orthorhombic CuPdRhTi (Pmmm, No. 47) was studied in PBEsol, where its lowest zone-centre optic mode frequency (negative when imaginary) equals 143.3 1/cm, its mean linear thermal expansivity at room temperature equals 9.782 ×10⁻⁶ K⁻¹, its Grüneisen constant γ at room temperature equals 2.118, its heat capacity at constant pressure (300 K) equals 96.00 J/(mol K) and its entropy (298.15 K) equals 124.00 J/(mol K). Within r2SCAN with the coupling to phonons, L21 AlHfNi₂ is found to have an electronic heat capacity coefficient γel (r2SCAN functional) of 10.46 mJ/(mol K²). As measured, it has a Sommerfeld coefficient of 10.848 mJ/(mol K²) (Heusler). Within r2SCAN+rVV10, trigonal ordered NbTe₀.₅Se₁.₅ (P3m1, No. 156) is found to have an energy above the convex hull of 21 meV per atom, a cohesive energy of the solid of 4.91 eV atom⁻¹, a density of states at the Fermi level of 0.37 per eV per atom, an unenhanced Sommerfeld coefficient γ of 2.58 mJ/(mol K²), a calculated density of 6.44 g/cm^3 and a formation enthalpy with spin-orbit coupling of -0.881 eV atom⁻¹. Within r²SCAN, orthorhombic Dy₂S₄Sr (Pnma, No. 62) is found to have an isochoric heat capacity CV at T = 50 K of 50.4 J/(mol K), an isochoric heat capacity CV at T = 100 K of 106.4 J/(mol K), an isochoric heat capacity CV at T = 200 K of 150.5 J/(mol K), an isochoric heat capacity CV at T = 298 K of 163.1 J/(mol K), an isochoric heat capacity CV at T = 600 K of 171.5 J/(mol K) and an isochoric heat capacity CV at T = 1000 K of 173.6 J/(mol K).